Computed values

We ran PBEsol on SrGeSO₆ [P312] and found that its cell volume per atom is 11.7 A^3/atom.

When Cd3Hg5S6Se2 [P3m1] is calculated with PBEsol, the cell volume per atom is 25.9 A^3/atom.